Calculated properties

DFT-HSE06 gives Co1 F8 Ga1 Li2 [Cmmm] a calculated band gap of 4.35 eV.
DFT-HSE06 predicts that Cu2 O2 Sr1 [I41/amd] (+1.5% biaxial strain in the (110) plane) has a calculated band gap of 3.14 eV. Experimentally, Cu2 O2 Sr1 (I41/amd) has a band gap of 3.2 eV (p-type).
DFT-HSE06 predicts that Co1 Ge2 Hf2 Ni1 Si2 [P1] (P1 order with 50% unlike pairs) has a calculated band gap of 0.00 eV.
DFT-HSE06 predicts that Li2HgSnTe4 [I-42m] has a calculated band gap of 1.27 eV.
DFT-HSE06 predicts that Cu4 Li2 Pt1 [I4/mmm] has a calculated band gap of 0.00 eV.
DFT-HSE06 gives TlCaScBr6 [P-31c] a calculated band gap of 3.73 eV.
DFT-r2SCAN predicts that Mo1 V6 W3 [Amm2] has a calculated band gap of 0.00 eV.
DFT-HSE06 gives As1 Eu2 I1 [R-3m] a calculated band gap of 0.75 eV.
HSE12s gives Bi1 La2 O2 P1 Pd2 [P4mm] (at 2.5 GPa) a calculated band gap of 0.00 eV.
DFT-HSE06 gives F6 Ga2 Np1 [P-3m1] a calculated band gap of 1.84 eV.
DFT (LDA) gives a (001) film of YMnGe (about 14 Å thick (on the ordered crystal's own axes), with La for the outermost Y) a calculated band gap of 0.00 eV.
r2SCAN+D3(BJ) gives As1 Au1 Ca2 [Fm-3m] a calculated band gap of 0.43 eV.